| Formula | Symmetry | Functional | Result |
|---|---|---|---|
| Fe5Sb4 | Imm2, No. 44 | r2SCAN meta-GGA | volume of the unit cell 312.9 Å³; number of atoms in the cell 18 |
| ScH2F | P4/mmm, No. 123 | DFT (PBE) | volume of the unit cell (4 atoms) 61.63 Å³ |
| Nb5Sn2O12 | P-1, No. 2 | r2SCAN meta-GGA | unit-cell volume (Z = 1) 272.5 Å³; volume per atom 14.34 Å³ |
| ordered In0.75Al0.25As | Cm, No. 8 | PET-OMat-S (machine-learned potential) | unit cell volume 447.8 Å³; number of atoms in the cell 16; volume per atom 27.98 Å³ |
| SrGe2 | P-3m1 | DFT (PBE) | volume of the conventional unit cell 78.00 Å³; number of atoms in the cell 3; volume per atom 26.00 Å³ |
| Co2SrAsN | Cmcm, No. 63 | r2SCAN meta-GGA | unit-cell volume 296.0 Å³; number of atoms in the cell 20 |
| MoTa3 | Pmma, No. 51 | PET-OMAD-S (machine-learned potential) | volume of the conventional unit cell (8 atoms) 136.0 Å³; volume per atom 17.00 Å³ |
| pyrochlore Hf2Nd2O7 | - | r2SCAN meta-GGA | cell volume V 1215 Å³; number of atoms in the cell 88 |